First-principles data

potassium hexafluororhodate(IV) (space group #164)
functional: r²SCAN linear response, Monte Carlo
AFM transition temperature T_N from linear-response Jij: 4 K

CuFeS2 (space group I-42d)
functional: r²SCAN linear response, Monte Carlo
AFM transition temperature T_N from linear-response Jij: 717 K
lab value: Néel temperature = 800 K (chalcopyrite)

LiNi2FeO4 (space group #139), transition: Néel
functional: r²SCAN linear response, Monte Carlo
AFM transition temperature T_N from linear-response Jij: 325 K

KCoO2 (space group #129)
functional: r²SCAN linear response, Monte Carlo
AFM transition temperature T_N from linear-response Jij: 241 K